Computed values

orthorhombic InAsSe<sub>3</sub> in Cmc2<sub>1</sub>, #36, self-trapped hole (STH) by r2SCAN+rVV10 (remark: no self-trapped carrier was found) → self-trapping energy 0.00 eV
orthorhombic Na<sub>2</sub>LiAlAs<sub>2</sub> in Ibam, #72 by r²SCAN → n-type DOS effective mass 0.81 m0, effective density of states at the conduction band edge at 300 K 1.8e+19 per cm³, energy of the next conduction band above the lowest one 0.68 eV, hole effective mass m<sub>p</sub>* 0.94 m0, hole density-of-states effective mass 2.3 m0, N<sub>V</sub> (300 K) 8.8e+19 per cm³
monoclinic Mn<sub>2</sub>GeWO<sub>6</sub> in P2<sub>1</sub>/c, #14 by HSE06 → calculated VBM–CBM gap 1.59 eV
tetragonal Ag<sub>5</sub>GaBr<sub>8</sub> in I-4m2, #119 by r2SCAN+rVV10 → band center ε_4p − E<sub>VBM</sub> of occupied Br states -2.84 eV
tetragonal Zr<sub>2</sub>VAl in P4/mmm, #123 by r²SCAN → EFG V<sub>zz</sub> (Zr) 0.50 ×10²¹ V/m², quadrupole asymmetry parameter for zirconium 0.00, absolute value of the nuclear quadrupole coupling constant of zirconium 2.11 MHz, highest NQR transition frequency for Zr 0.633 MHz, EFG V<sub>zz</sub> (V) 2.21 ×10²¹ V/m², quadrupole asymmetry parameter for vanadium 0.00
rhombohedral InGaO<sub>3</sub> in R-3, #148 by r²SCAN → mass-specific heat capacity at 300 K 0.420 J g⁻¹ K⁻¹
monoclinic LiN<sub>3</sub> in C2/m, #12, substitutional oxygen impurity at the nitrogen site (O<sub>N</sub>), Wyck. 4i, x/a = 0.38, y/b = 0, z/c = 0.26 by r2SCAN with HSE06 band edges → zero-phonon line (ZPL) for electron capture at q = 0 2.72 eV, lattice relaxation energy for electron capture by the 0 charge state 2.15 eV, mean phonon energy of the q → q − 1 electron-capture transition with q = 0 89 meV, classical energy barrier to non-radiative electron capture by the defect in charge state 0 0.04 eV
NdP5 in P21/m, at 600 K by r²SCAN → frequency at which the normalised accumulated lattice thermal conductivity for 100 nm crystallites reaches 50% 67 cm-1, frequency at which the normalised accumulated lattice thermal conductivity for 100 nm crystallites reaches 90% 160 cm-1